{"compound": "Sc₂Mg₂Ag₂AuZn", "space_group": "#115", "method": "r2SCAN meta-GGA", "Sc 3d contribution to N(EF) in states per eV per Sc atom": 1.29, "Ag 4d contribution to N(EF) in states per eV per Ag atom": 0.060, "Au 5d contribution to N(EF) in states per eV per Au atom": 0.077, "Zn 3d contribution to N(EF) in states per eV per Zn atom": 0.011}
{"compound": "RuBrF3", "space_group": "Cmmm", "method": "r2SCAN+rVV10", "rigidity modulus [GPa]": 14.6, "elastic modulus (E) [GPa]": 36.0, "Poisson ratio (ν)": 0.23, "theoretical density [g/cm³]": 4.78, "hydrostatic bulk modulus [GPa]": 16.3, "universal elastic anisotropy index": 2.7}
{"compound": "C22H22N4", "space_group": "P-1", "method": "r2SCAN+rVV10 shifted to the HSE06 gap", "refractive index at 589 nm in a direction 21° from the b axis": 1.63, "n (λ = 589 nm, E at 20° to a)": 1.86, "n(589 nm) at 40° from c": 2.03}
{"compound": "Y₅PSe₄", "space_group": "#139", "method": "r2SCAN meta-GGA", "remark": "metallic, and in good metals electrons carry most of the heat", "K/G": 1.89, "longitudinal wave velocity [km/s]": 5.08, "speed of sound (transverse waves) [km/s]": 2.83, "vm [km/s]": 3.15, "Debye temperature [K]": 326, "minimum lattice thermal conductivity [W/(m K)]": 0.72}
{"compound": "GaSiF₅", "space_group": "#71", "method": "r2SCAN shifted to the HSE06 gap", "direct-transition absorption onset at α = 1 × 10⁴ cm⁻¹ [eV]": 4.94, "computed absorption onset relative to the band gap [eV]": 0.03, "direct-transition absorption onset at α = 10 × 10⁴ cm⁻¹ [eV]": 4.94, "direct absorption coefficient at 589 nm [per μm]": 0.00, "maximum theoretical PV efficiency for a 0.5-micrometer-thick absorber (direct absorption only) [%]": 0.0}
{"compound": "ICl", "space_group": "#14", "method": "r2SCAN+rVV10", "effective hole mass along a direction tilted 18° from the normal to the a–b plane [m0]": 1.8, "effective mass of holes in the b direction [m0]": 4.4, "hole mass 18° off the a-axis [m0]": 5.9}
{"compound": "MgScNi₄", "space_group": "#216", "method": "optB86b-vdW", "average DOS within approximately ±0.4 eV of the Fermi level [states/eV per atom]": 0.826}
{"compound": "BaCu₂SnSeS₃", "space_group": "#1", "method": "r2SCAN+rVV10", "rigidity modulus [GPa]": 19.2, "elastic modulus (E) [GPa]": 50.0, "Poisson ratio (ν)": 0.30, "theoretical density [g/cm³]": 4.78, "hydrostatic bulk modulus [GPa]": 38.5, "universal elastic anisotropy index": 0.86}